First-principles data

r2SCAN predicts that the Ba2CaSeO6(111) surface (Fm-3m, No. 225) (outermost layer a half-occupied layer of Ca, subsurface Ba, from the bulk band edges) has a surface ionization potential of 3.1 eV.